Calculated properties

Within HSE06 + SOC, hole-type charge carriers in MgZn$_{2}$Te$_{3}$ in Cc is found to have a thermoelectric power (TEP) at 900 K with doping of 1e+18 per cubic centimetre of 632 μV/K, a thermoelectric power (TEP) at 900 K with doping of 1e+19 per cubic centimetre of 434 μV/K, a thermoelectric power (TEP) at 900 K with doping of 1e+20 per cubic centimetre of 242 μV/K and a thermoelectric power (TEP) at 900 K with doping of 1e+21 per cubic centimetre of 87 μV/K. Within HSE06 + SOC, hole-type charge carriers in magnesium molybdate (MgMoO$_{4}$) in C2/c is found to have a thermoelectric power (TEP) at 900 K with doping of 1e+18 per cubic centimetre of 747 μV/K, a thermoelectric power (TEP) at 900 K with doping of 1e+19 per cubic centimetre of 549 μV/K, a thermoelectric power (TEP) at 900 K with doping of 1e+20 per cubic centimetre of 352 μV/K and a thermoelectric power (TEP) at 900 K with doping of 1e+21 per cubic centimetre of 171 μV/K. Electrons in the conduction band of InGaN$_{2}$ in Pmc2$_{1}$ was studied in r2SCAN + SOC, where its thermoelectric power (TEP) at 900 K with doping of 1e+18 per cubic centimetre equals -352 μV/K, its thermoelectric power (TEP) at 900 K with doping of 1e+19 per cubic centimetre equals -177 μV/K and its thermoelectric power (TEP) at 900 K with doping of 1e+20 per cubic centimetre equals -63 μV/K. Within r2SCAN + SOC, electrons in the conduction band of Ba$_{6}$OSe$_{3}$S$_{2}$ in C2/m is found to have a thermoelectric power (TEP) at 900 K with doping of 1e+18 per cubic centimetre of -644 μV/K, a thermoelectric power (TEP) at 900 K with doping of 1e+19 per cubic centimetre of -446 μV/K, a thermoelectric power (TEP) at 900 K with doping of 1e+20 per cubic centimetre of -253 μV/K and a thermoelectric power (TEP) at 900 K with doping of 1e+21 per cubic centimetre of -91 μV/K. Electrons in the conduction band of IrSbP in P2$_{1}$/c was studied in HSE06 + SOC, where its thermoelectric power (TEP) at 900 K with doping of 1e+18 per cubic centimetre equals -773 μV/K, its thermoelectric power (TEP) at 900 K with doping of 1e+19 per cubic centimetre equals -588 μV/K, its thermoelectric power (TEP) at 900 K with doping of 1e+20 per cubic centimetre equals -391 μV/K and its thermoelectric power (TEP) at 900 K with doping of 1e+21 per cubic centimetre equals -200 μV/K. Hole-type charge carriers in 2H-copper scandium oxide was studied in HSE06 + SOC, where its thermoelectric power (TEP) at 900 K with doping of 1e+18 per cubic centimetre equals 878 μV/K, its thermoelectric power (TEP) at 900 K with doping of 1e+19 per cubic centimetre equals 679 μV/K, its thermoelectric power (TEP) at 900 K with doping of 1e+20 per cubic centimetre equals 481 μV/K and its thermoelectric power (TEP) at 900 K with doping of 1e+21 per cubic centimetre equals 281 μV/K. Electrons in the conduction band of Cu$_{2}$ZrTe$_{2}$Se in C2/m was studied in HSE06 + SOC, where its thermoelectric power (TEP) at 900 K with doping of 1e+19 per cubic centimetre equals -370 μV/K, its thermoelectric power (TEP) at 900 K with doping of 1e+20 per cubic centimetre equals -243 μV/K and its thermoelectric power (TEP) at 900 K with doping of 1e+21 per cubic centimetre equals -75 μV/K. Hole-type charge carriers in ErCuPb in P6$_{3}$mc was studied in r2SCAN + SOC (remark: The undoped crystal's own electrons and holes change the coefficient by 10 μV/K or more up to 10²⁰ per cm³ at 300 K, up to 10²¹ at 600 K and up to 10²¹ at 900 K, and the second set's often at heavier doping and lower temperature too. Those values, of which some even have their sign reversed, hang on the overlap, and on giving electrons and holes the same relaxation time. r2SCAN can close a real gap. In the DFT code and without spin-orbit coupling, HSE06 gives these bands no gap), where its thermoelectric power (TEP) at 900 K with doping of 1e+18 per cubic centimetre equals -34 μV/K, its thermoelectric power (TEP) at 900 K with doping of 1e+19 per cubic centimetre equals -33 μV/K, its thermoelectric power (TEP) at 900 K with doping of 1e+20 per cubic centimetre equals -32 μV/K and its thermoelectric power (TEP) at 900 K with doping of 1e+21 per cubic centimetre equals 7 μV/K. Within r2SCAN + SOC, electrons in the conduction band of BaAg$_{2}$Se$_{2}$ in P-3m1 is found to have a thermoelectric power (TEP) at 900 K with doping of 1e+18 per cubic centimetre of -408 μV/K, a thermoelectric power (TEP) at 900 K with doping of 1e+19 per cubic centimetre of -220 μV/K and a thermoelectric power (TEP) at 900 K with doping of 1e+20 per cubic centimetre of -83 μV/K. Hole-type charge carriers in AsSeS in C2/m was studied in r2SCAN + SOC (remark: The undoped crystal's own electrons and holes change the coefficient by 10 μV/K or more up to 10¹⁹ per cm³ at 600 K and up to 10²⁰ at 900 K, and the second set's often at heavier doping and lower temperature too. Those values, of which some even have their sign reversed, hang on the gap, and on giving electrons and holes the same relaxation time. r2SCAN usually makes a gap too narrow. HSE06 gives these bands a gap of 0.69 eV), where its thermoelectric power (TEP) at 900 K with doping of 1e+18 per cubic centimetre equals -19 μV/K, its thermoelectric power (TEP) at 900 K with doping of 1e+19 per cubic centimetre equals 48 μV/K, its thermoelectric power (TEP) at 900 K with doping of 1e+20 per cubic centimetre equals 310 μV/K and its thermoelectric power (TEP) at 900 K with doping of 1e+21 per cubic centimetre equals 179 μV/K. Hole-type charge carriers in Sr$_{2}$ZnSbP in P2$_{1}$/m was studied in HSE06 + SOC, where its thermoelectric power (TEP) at 900 K with doping of 1e+18 per cubic centimetre equals 486 μV/K, its thermoelectric power (TEP) at 900 K with doping of 1e+19 per cubic centimetre equals 313 μV/K and its thermoelectric power (TEP) at 900 K with doping of 1e+20 per cubic centimetre equals 142 μV/K. Hole-type charge carriers in holmium tetraboride (HoB$_{4}$) in P4/mbm was studied in r2SCAN + SOC (remark: The undoped crystal's own electrons and holes change the coefficient by 10 μV/K or more up to 10²¹ per cm³ at 300 K, up to 10²¹ at 600 K and up to 10²¹ at 900 K, and the second set's often at heavier doping and lower temperature too. Those values hang on the overlap, and on giving electrons and holes the same relaxation time. r2SCAN can close a real gap), where its thermoelectric power (TEP) at 900 K with doping of 1e+18 per cubic centimetre equals 2 μV/K, its thermoelectric power (TEP) at 900 K with doping of 1e+19 per cubic centimetre equals 2 μV/K, its thermoelectric power (TEP) at 900 K with doping of 1e+20 per cubic centimetre equals 3 μV/K and its thermoelectric power (TEP) at 900 K with doping of 1e+21 per cubic centimetre equals 10 μV/K. Electrons in the conduction band of Al$_{4}$CON$_{2}$ in I-42m was studied in HSE06 + SOC, where its thermoelectric power (TEP) at 900 K with doping of 1e+18 per cubic centimetre equals -520 μV/K, its thermoelectric power (TEP) at 900 K with doping of 1e+19 per cubic centimetre equals -324 μV/K and its thermoelectric power (TEP) at 900 K with doping of 1e+20 per cubic centimetre equals -148 μV/K. Within HSE06 + SOC, hole-type charge carriers in Lu$_{3}$BiO$_{3}$ in C2/m is found to have a thermoelectric power (TEP) at 900 K with doping of 1e+18 per cubic centimetre of 317 μV/K, a thermoelectric power (TEP) at 900 K with doping of 1e+19 per cubic centimetre of 322 μV/K, a thermoelectric power (TEP) at 900 K with doping of 1e+20 per cubic centimetre of 237 μV/K and a thermoelectric power (TEP) at 900 K with doping of 1e+21 per cubic centimetre of 66 μV/K. Holes in Y2Ag2TeSe3 in Cm was studied in r2SCAN + SOC, where its thermoelectric power (TEP) at 900 K with doping of 1e+18 per cubic centimetre equals 555 μV/K, its thermoelectric power (TEP) at 900 K with doping of 1e+19 per cubic centimetre equals 365 μV/K, its thermoelectric power (TEP) at 900 K with doping of 1e+20 per cubic centimetre equals 190 μV/K and its thermoelectric power (TEP) at 900 K with doping of 1e+21 per cubic centimetre equals 110 μV/K. Within r2SCAN + SOC, electrons in Bi2TiO5 in Cmc21 is found to have a thermoelectric power (TEP) at 900 K with doping of 1e+18 per cubic centimetre of -612 μV/K, a thermoelectric power (TEP) at 900 K with doping of 1e+19 per cubic centimetre of -415 μV/K, a thermoelectric power (TEP) at 900 K with doping of 1e+20 per cubic centimetre of -225 μV/K and a thermoelectric power (TEP) at 900 K with doping of 1e+21 per cubic centimetre of -80 μV/K. Within HSE06 + SOC, hole-type charge carriers in LiUO$_{2}$(AsO$_{4}$)·4H$_{2}$O in P4/n (remark: The holes are so heavy that they may hop rather than move in bands, which the calculation assumes) is found to have a thermoelectric power (TEP) at 900 K with doping of 1e+18 per cubic centimetre of 800 μV/K, a thermoelectric power (TEP) at 900 K with doping of 1e+19 per cubic centimetre of 602 μV/K, a thermoelectric power (TEP) at 900 K with doping of 1e+20 per cubic centimetre of 404 μV/K and a thermoelectric power (TEP) at 900 K with doping of 1e+21 per cubic centimetre of 203 μV/K. Within HSE06 + SOC, hole-type charge carriers in MgTiRhAl in F-43m is found to have a thermoelectric power (TEP) at 900 K with doping of 1e+18 per cubic centimetre of 396 μV/K, a thermoelectric power (TEP) at 900 K with doping of 1e+19 per cubic centimetre of 660 μV/K, a thermoelectric power (TEP) at 900 K with doping of 1e+20 per cubic centimetre of 477 μV/K and a thermoelectric power (TEP) at 900 K with doping of 1e+21 per cubic centimetre of 280 μV/K. Electrons in TaCoGe in Pnma was studied in r2SCAN + SOC (remark: The undoped crystal's own electrons and holes change the coefficient by 10 μV/K or more up to 10²¹ per cm³ at 300 K, up to 10²¹ at 600 K and up to 10²¹ at 900 K, and the second set's often at heavier doping and lower temperature too. Those values, of which some even have their sign reversed, hang on the overlap, and on giving electrons and holes the same relaxation time. HSE06 gives these bands no gap), where its thermoelectric power (TEP) at 900 K with doping of 1e+18 per cubic centimetre equals -13 μV/K, its thermoelectric power (TEP) at 900 K with doping of 1e+19 per cubic centimetre equals -13 μV/K, its thermoelectric power (TEP) at 900 K with doping of 1e+20 per cubic centimetre equals -15 μV/K and its thermoelectric power (TEP) at 900 K with doping of 1e+21 per cubic centimetre equals -33 μV/K. Electrons in the conduction band of SrBi$_{2}$O$_{6}$ in P6$_{3}$/mcm was studied in HSE06 + SOC, where its thermoelectric power (TEP) at 900 K with doping of 1e+18 per cubic centimetre equals -536 μV/K, its thermoelectric power (TEP) at 900 K with doping of 1e+19 per cubic centimetre equals -339 μV/K and its thermoelectric power (TEP) at 900 K with doping of 1e+20 per cubic centimetre equals -160 μV/K. Hole-type charge carriers in NaPdPS$_{4}$ in I4/mcm was studied in r2SCAN + SOC (remark: The undoped crystal's own electrons and holes change the coefficient by 10 μV/K or more up to 10¹⁸ per cm³ at 900 K, and the second set's often at heavier doping and lower temperature too. Those values hang on the gap, and on giving electrons and holes the same relaxation time. r2SCAN usually makes a gap too narrow. HSE06 gives these bands a gap of 2.25 eV), where its thermoelectric power (TEP) at 900 K with doping of 1e+18 per cubic centimetre equals 698 μV/K, its thermoelectric power (TEP) at 900 K with doping of 1e+19 per cubic centimetre equals 514 μV/K, its thermoelectric power (TEP) at 900 K with doping of 1e+20 per cubic centimetre equals 318 μV/K and its thermoelectric power (TEP) at 900 K with doping of 1e+21 per cubic centimetre equals 139 μV/K. Electrons in the conduction band of Mg$_{2}$Rh$_{5}$BeB$_{2}$ in P4/mbm was studied in r2SCAN + SOC (remark: The undoped crystal's own electrons and holes change the coefficient by 10 μV/K or more up to 10²¹ per cm³ at 300 K, up to 10²¹ at 600 K and up to 10²¹ at 900 K, and the second set's often at heavier doping and lower temperature too. Those values, of which some even have their sign reversed, hang on the overlap, and on giving electrons and holes the same relaxation time. r2SCAN can close a real gap), where its thermoelectric power (TEP) at 900 K with doping of 1e+18 per cubic centimetre equals 7 μV/K, its thermoelectric power (TEP) at 900 K with doping of 1e+19 per cubic centimetre equals 7 μV/K, its thermoelectric power (TEP) at 900 K with doping of 1e+20 per cubic centimetre equals 7 μV/K and its thermoelectric power (TEP) at 900 K with doping of 1e+21 per cubic centimetre equals 8 μV/K. Electrons in the conduction band of thallium(I) orthovanadate (Tl$_{3}$VO$_{4}$) in Imm2 was studied in r2SCAN + SOC, where its thermoelectric power (TEP) at 900 K with doping of 1e+18 per cubic centimetre equals -784 μV/K, its thermoelectric power (TEP) at 900 K with doping of 1e+19 per cubic centimetre equals -586 μV/K, its thermoelectric power (TEP) at 900 K with doping of 1e+20 per cubic centimetre equals -388 μV/K and its thermoelectric power (TEP) at 900 K with doping of 1e+21 per cubic centimetre equals -189 μV/K. Within r2SCAN + SOC, hole-type charge carriers in ZnMoTeO$_{6}$ in P2$_{1}$2$_{1}$2 is found to have a thermoelectric power (TEP) at 900 K with doping of 1e+18 per cubic centimetre of 845 μV/K, a thermoelectric power (TEP) at 900 K with doping of 1e+19 per cubic centimetre of 646 μV/K, a thermoelectric power (TEP) at 900 K with doping of 1e+20 per cubic centimetre of 448 μV/K and a thermoelectric power (TEP) at 900 K with doping of 1e+21 per cubic centimetre of 247 μV/K.